First-principles data

Crystal & Space group & Case & Theory & Remark & Result \\
\hline
Ta$_7$Co & Pm-3, cubic & - & DFT-r2SCAN & - & volume 17 Å³/atom \\
PbUO4 & Pbcm & interstitial H & r2SCAN with HSE06 band edges & - & unpaired electrons (charge +1) 0.00; unpaired electrons (charge 0) 1 \\
Bi12GeO20 & I23 & interstitial O & r2SCAN with HSE06 band edges & further charges may be stable & transition level above valence band (+2/0) 1.06 eV; transition level below conduction band (+2/0) 2.56 eV \\
Pnma BaCu$_2$S$_2$(100) grown on C2/m arsenic telluride (100) & - & - & r2SCAN+rVV10 & - & work of separation 0.84 J/m²; shortest distance across 2.64 Å; interface dipole 0.44 eV \\
AgAuTa$_2$S$_4$ & P-3m1, trigonal & - & DFT-r2SCAN & - & electrons per atom (filled shells, S 3p) 4.5; band centre from the Fermi level (filled shells, S 3p) -4.74 eV \\
YPd$_5$Ga & P4/mmm, tetragonal & substitutional tin impurity at the gallium site, 1-in-4 replacement & vdW-DF-cx & doubtful: it includes the strain energy of another functional's geometry & substitution energy 0.2 eV \\
K4Zn3PdF12 & Im-3m & - & r2SCAN shifted to the HSE06 gap & - & refractive index at long wavelengths 1.52; electronic permittivity 2.31; refractive index at 589 nm 1.54; Abbe number 47; onset of direct absorption at 1 per μm 4.01 eV; theoretical onset above band gap 0.10 eV \\
Zn$_2$GeSiN$_4$ & I-4, tetragonal & self-localized electron & DFT-r2SCAN & no self-trapped carrier was found & trapping energy 0.00 eV \\
Ti$_3$V$_2$W(PO$_4$)$_6$ & R3, rhombohedral & - & DFT-HSE06 & - & electronic permittivity 3.68; refractive index 1.92; birefringence 0.230; reflectance below the gap 0.099; electronic polarisability 50.6 Å³ per formula unit \\
WSeS & P-3m1, trigonal & tungsten vacancy & r2SCAN+rVV10 with HSE06 band edges & - & transition level above valence band (0/-1) 0.44 eV; transition level below conduction band (0/-1) 0.95 eV; transition level above valence band (-1/-2) 0.94 eV; transition level below conduction band (-1/-2) 0.45 eV; transition level above valence band (-2/-3) 1.39 eV; transition level below conduction band (-2/-3) 0.00 eV \\
amorphous La2Si2O7 & - & interstitial Pt, mean over sites & DFT-HSE06 & this method failed its lab check; a learned potential made the glass & transition level above valence band (+1/0) 2.30 eV; transition level below conduction band (+1/0) 3.53 eV; transition level above valence band (0/-1) 4.84 eV; transition level below conduction band (0/-1) 0.99 eV \\
Ag$_2$InGaSe$_4$ & I-4, tetragonal & substitutional manganese impurity at the gallium site & DFT-HSE06 & - & transition level above valence band (0/-1) 0.27 eV; transition level below conduction band (0/-1) 0.92 eV \\
NbIr & P4/mmm, tetragonal & -1.5% uniaxial strain parallel to [100] & DFT-r2SCAN & - & density of states within about 0.2 eV of the Fermi level 0.780 states/eV per atom; mean Fermi velocity 6.454 10⁵ m/s; energy relative to the unstrained cell 4.633 meV/atom; uniaxial stress, positive in tension -6.075 GPa \\
PbGe(PO4)2 & C2/c & (100) surface, ending in half a plane of Pb over O & DFT-r2SCAN & - & outer atoms move out from slab middle (Pb) -0.38 Å \\
Fe$_5$Co$_6$Si$_4$ & P-4m2, tetragonal & - & DFT-r2SCAN & - & shear modulus 111 GPa; Young's modulus 286 GPa \\
Mg3In2F8 & C2/m & - & r2SCAN+rVV10 & - & volume 16 Å³/atom \\
W$_2$Co$_5$Ir & Amm2, orthorhombic & - & DFT-r2SCAN & - & states at Fermi level with spin-orbit coupling 0.53 per eV per atom; cohesive energy with spin-orbit coupling 5.58 eV/atom \\
Nb$_2$AlC MAX phase & - & substitutional calcium impurity at the niobium site, 1-in-16 replacement & r2SCAN+SOC & - & substitution energy 2.2 eV \\
TiPt$_5$Ga & P4/mmm, tetragonal & - & DFT-r2SCAN & - & resistivity rise at 300 K 0.35 % per K; resistivity at 77 K 2.4 μΩ cm; resistivity of 8nm wire along best of three axes at 300 K 28 μΩ cm; current weighted mean free path at 300 K 20 nm; Drude lifetime at 300 K 22 fs; electronic thermal conductivity by Wiedemann Franz at 300 K 56 W/(m K) \\
Ba2Ag2SeSF2 & P4mm & - & DFT-r2SCAN & - & electron Frohlich coupling 1.92; electron polaron binding 55 meV; electron polaron mass 0.54 m_e; hole Frohlich coupling 3.75; hole polaron binding 112 meV \\
InIrSe$_3$ & C2/m, monoclinic & - & r2SCAN+rVV10 & - & volume 24 Å³/atom \\
Ca2Mg2Pd15 & R-3m & - & DFT-r2SCAN & - & reflectance (450 nm) 51 %; reflectance (550 nm) 58 %; reflectance (633 nm) 62 %; reflectance (650 nm) 62 % \\
PbSi$_2$Ge$_3$ & C222, orthorhombic & - & DFT-r2SCAN & - & formation energy 0.2 eV/atom \\
LiZrPtAl & F-43m & - & DFT-HSE06 & - & theoretical band gap 1.8 eV \\
BaAu3Ag2 & P6/mmm & - & DFT-HSE06 & - & lowest optical phonon at the zone centre (negative if imaginary) 31.46 cm⁻¹ \\
KSrCuBr$_5$ & C2/c, monoclinic & - & r2SCAN+U+rVV10 & - & quadrupole coupling size (Sr) 34.4 MHz; highest NQR line (Sr) 5.63 MHz; field gradient Vzz (Cu) -15.6 ×10²¹ V/m²; field gradient's asymmetry (Cu) 0.02; quadrupole coupling size (Cu) 83.0 MHz; highest NQR line (Cu) 41.5 MHz \\
HfBiTe & - & 2D sheet, two monolayers stacked with a 180° twist, tellurium above hafnium & HSE06+D3(BJ) & - & theoretical band gap 0.0 eV \\
Pt$_2$SnSe$_6$ & C2/m, monoclinic & (20-1) surface, Se-terminated, with 2 Se beneath & r2SCAN+rVV10 & - & surface energy 0.2 J/m2 \\
Sr$_4$NiS$_6$ & R-3c, rhombohedral & - & optPBE-vdW & - & theoretical band gap 0.4 eV \\
C15H14N2O2S & P-1 & - & r2SCAN+rVV10 shifted to the HSE06 gap & - & refractive index at 589 nm (at 42° from a) 1.64; refractive index at 589 nm (at 36° from c) 1.95; refractive index at 589 nm (at 49° from a) 2.14 \\
Sr$_3$Ga$_2$Ge$_2$ & C2/m, monoclinic & - & DFT-r2SCAN & - & mean Bader basin volume (Sr) 21.3 Å³; mean Bader basin volume (Ga) 28.2 Å³; mean Bader basin volume (Ge) 37.0 Å³ \\
YScSi2O7 & C2 & - & DFT-r2SCAN & - & electronic permittivity 3.22; ionic permittivity 6.40; refractive index 1.79; birefringence 0.068; reflectance below the gap 0.081; electronic polarisability 13.6 Å³ per formula unit \\